crystal, space group, method, remark, total spin moment per formula unit [μB]
GeLa₂S, #166, r²SCAN+rVV10, -, 0.00
Nb3Te4, P63/m, GGA-PBE, -, 0.00
FeO₆RuSr₂, #225, HSE, other calculations of this phase find no net moment, 8.0
Cs3TeI, R3c, r²SCAN, -, 0.00
NbO₆Ti₂, #162, r²SCAN, -, 0.98
LuNb₁₁O₂₉, #1, HSE, -, 0.00
CaFe₄Si₆, #121, r²SCAN, -, 0.00
MoZrCrN3, P3m1, r²SCAN, not the ground state, 0.00
Hf2TiN3, P63/mmc, r²SCAN, -, 0.00
MnCoCuZn, F-43m, r²SCAN, -, 5.1
Al₃Fe₂Ir, #123, HSE, other calculations of this phase find no net moment, 4.60
BaHgIn₃, #107, r²SCAN+rVV10, -, 0.00